Simulation summary

Calculations on cadmium zinc sulfide (CdZn6S7) [R3m] (+3.6% shear, axes [11-20] and [0001]) with DFT-HSE06 yield a calculated smallest direct gap of 2.740 eV, an energy relative to the unstrained cell of 2.235 meV/atom and a shear stress of 0.959 GPa.

Calculations on Zr3SSe5 [P3m1] (under 2 GPa) with M08-SO yield a calculated smallest direct gap of 3.837 eV.

With HSE06+D3, we obtain for C8H7SbSe2 [P21] a calculated smallest direct gap of 1.383 eV.

Calculations on Ga2PN [P-4m2] with DFT-HSE06 yield a calculated smallest direct gap of 0.335 eV.

With r2SCAN+D4, we obtain for Zn4SSe2Te [P-4m2] a calculated smallest direct gap of 1.692 eV.